First-principles data

With HSE06 defect energies in mass action, we obtain for a 4H-SiC crystal grown at 1200 °C (anion share 0.8) with Al incorporated at 10^17.7 cm⁻³ a log₁₀(p/cm⁻³) of 16.84 and a supersaturation (μ − μ_sat) of -0.461 eV.